First-principles data

C9H6O7Sr (P-1), free holes | r2SCAN with spin–orbit coupling (remark: The holes are so heavy that they may hop rather than move in bands, which the calculation assumes) | thermopower at 600 K for a doping level of 1e+18 cm⁻³ 743 μV/K | thermopower at 600 K for a doping level of 1e+19 cm⁻³ 544 μV/K | thermopower at 600 K for a doping level of 1e+20 cm⁻³ 346 μV/K | thermopower at 600 K for a doping level of 1e+21 cm⁻³ 146 μV/K
Mn3Ti5 (P4/mmm) | r2SCAN meta-GGA | absorption cross section per particle volume (C_abs/V) for a small sphere immersed in water, 400 to 700 nm 9.2 μm²/μm³ | absorption cross section per particle volume (C_abs/V) for a small sphere immersed in water, 700 to 1350 nm 4.0 μm²/μm³